{"formula": "chalcopyrite ZnSiAs2 (102)", "xc": "r²SCAN+rVV10", "surface energy γ [J m-2]": 0.95}